{"formula": "ZnCaPN", "sg": "P4/nmm", "xc": "HSE03", "density of states within about 0.2 eV of the Fermi level [states/eV per atom]": 0.108}
{"formula": "PaMn2Tl3S6", "sg": "C2/m", "xc": "r²SCAN shifted to the HSE06 gap", "refractive index at 589 nm (nearly perpendicular to the bc plane)": 3.56, "refractive index at 589 nm (along b)": 3.57, "refractive index at 589 nm (at 4° from c)": 4.04}
{"formula": "NiLaO2", "sg": "P4/mmm", "case": "+1.6% uniaxial strain parallel to [001]", "xc": "PBEsol+DMFT", "largest lasting moment of a d shell in the paramagnet [μB]": 0.794, "largest instantaneous moment of a d shell [μB]": 1.085}
{"formula": "Al6MnSi4O19", "sg": "P21/m", "xc": "r²SCAN+U", "electron density of states mass [m_e]": 14, "effective density of conduction states at 300 K [per cm³]": 1.2e+21, "distance to the next conduction band of its spin [eV]": 0.15, "hole mass [m_e]": 32, "hole density of states mass [m_e]": 22, "effective density of valence states at 300 K [per cm³]": 2.5e+21}
{"formula": "Al3Ca6Si8N18", "sg": "P1", "xc": "HSE06", "sizes of the largest moments within atomic spheres (N) [μB]": 0.46}
{"formula": "2H delafossite silver aluminate (11-20) with a rhombohedral RbSmSe2(10-14) overlayer", "xc": "r²SCAN+rVV10", "work of separation [J/m²]": 0.780, "shortest distance across [Å]": 2.14, "interface dipole [eV]": -0.203}
{"formula": "eta-Fe3Mo3N", "sg": "Fd-3m", "case": "dilute carbon-on-nitrogen substitution", "xc": "r2SCAN", "remark": "with a chemical potential of -1.09 eV for the replaced atom", "heat of solution from its element [eV]": -0.17}
{"formula": "TlCsO", "sg": "C2/m", "xc": "r²SCAN+rVV10 shifted to the HSE06 gap", "refractive index at long wavelengths": 2.21, "electronic permittivity": 4.87, "refractive index at 589 nm": 2.38, "birefringence at long wavelengths": 0.055, "birefringence at 589 nm": 0.066, "onset of direct absorption at 1 per μm [eV]": 2.66}
{"formula": "alpha-strontium phosphate", "xc": "r2SCAN", "energy above hull [meV/atom]": 0.0, "cohesive energy [eV/atom]": 5.84, "density [g/cm³]": 4.52, "measured": "density = 4.53 g/cm³ (trigonal)"}
{"formula": "SrCaNiP2O8", "sg": "P-1", "xc": "r²SCAN+U", "formation energy [eV/atom]": -2.8}
{"formula": "Zr3Zn3Ga", "sg": "Imm2", "xc": "r2SCAN", "bulk modulus [GPa]": 114}
{"formula": "Nb4GaS8", "sg": "F-43m", "xc": "OFR2", "net magnetic moment [μB/atom]": 0.0}
{"formula": "TiPb3O5", "sg": "P21", "case": "indium-on-titanium substitution", "xc": "r²SCAN, against HSE06's band edges", "defect's acceptor level, above the valence-band top [eV]": 0.61, "peak of the defect's emission [eV]": 2.12, "defect's classical barrier to capture [eV]": 1.35}
{"formula": "SnGeSi6", "sg": "Pmm2", "xc": "LDA", "lowest optical phonon at the zone centre (negative if imaginary) [cm⁻¹]": 68.07}
{"formula": "Ga(010) on Li2SiO3(100) (lithium metasilicate structure)", "xc": "r²SCAN+rVV10", "remark": "this method failed a lab check: a work of adhesion's change between two substrates", "work of separation [J/m²]": 0.26, "work of adhesion (at most twice the metal's surface energy) [J/m²]": 0.26, "contact angle [degrees]": 143}
{"formula": "Ca2Sr2As2O", "sg": "I4/mmm", "xc": "HSE06 with spin–orbit coupling", "undoped carriers of each sign (900 K) [per cm³]": 1.6e+15}
{"formula": "trigonal SrZn2P2(0001) with a trigonal hafnium ditelluride (0001) overlayer", "xc": "r²SCAN+rVV10", "shortest distance across [Å]": 2.82, "interface dipole [eV]": 0.0273}
{"formula": "LiGdCu2F8", "sg": "I222", "xc": "HSE06", "calculated least direct gap [eV]": 5.32}
{"formula": "BiAgBaTe3", "sg": "P21/m", "case": "mobile electrons", "xc": "r²SCAN with spin–orbit coupling", "remark": "The undoped crystal's own electrons and holes change the coefficient by 10 μV/K or more up to 10¹⁹ per cm³ at 600 K and up to 10²⁰ at 900 K, and the second set's often at heavier doping and lower temperature too. Those values hang on the gap, and on giving electrons and holes the same relaxation time. r2SCAN usually makes a gap too narrow. HSE06 gives these bands a gap of 0.54 eV", "Seebeck coefficient at 300 K (doping 1e+18 per cm³) [μV/K]": -433, "Seebeck coefficient at 300 K (doping 1e+19 per cm³) [μV/K]": -242, "Seebeck coefficient at 300 K (doping 1e+20 per cm³) [μV/K]": -66}
{"formula": "praseodymium calcium oxyborate", "sg": "Cm", "xc": "r2SCAN", "remark": "4f levels left out", "switching barrier upper bound [meV/atom]": 160, "polar well depth upper bound [meV/atom]": 141, "ideal switching field upper bound [MV/cm]": 170, "non-polar reference's energy above the crystal [meV/atom]": 141}
{"formula": "NiAs-type SnPt(10-10) surface", "case": "sites: 2", "xc": "the study of adsorption in the RPA (on RPBE's orbitals and structures)", "energy of H on one atom less that at its best other site, in the RPA [eV]": 0.32, "energy of CO on one atom less that at its best other site, in the RPA [eV]": -0.08}
{"formula": "TlMgS2O8", "sg": "R-3", "xc": "r2SCAN", "electron mass (in the ab plane) [m_e]": 1.4, "electron mass (along c) [m_e]": 22}
{"formula": "AgCoS2O8", "sg": "P-1", "xc": "r²SCAN+U", "mean spins with what they induce (Co) [μB]": 4}
{"formula": "ZnAl5", "sg": "Cmmm", "case": "on the lattice of ZnGa5", "xc": "PBEsol", "density of states within about 0.2 eV of the Fermi level [states/eV per atom]": 0.400}